{"formula": "SrSn4Se6", "sg": "No. 1", "xc": "r2SCAN+rVV10", "upper bound to the double-well depth of the polar distortion [meV atom⁻¹]": 45.6, "E_nonpolar − E_polar [meV atom⁻¹]": 45.6}